## monoclinic HfZr₂Se₄ (space group C2/m)
DFT-r2SCAN results
cell volume V: 315.4 Å³
number of formula units Z: 2

## orthorhombic Tl₂CaF₄ (space group Pbca)
r²SCAN+rVV10 results
unit cell volume (Z = 4): 528.4 Å³

## Cd2SSe (space group Cm)
DFT-PBE results
unit cell volume: 223.3 Å³
number of atoms in the cell: 8

## orthorhombic Fe₃GaGe₂ (space group Cmmm)
DFT-PBEsol results
unit cell volume (12 atoms): 166.7 Å³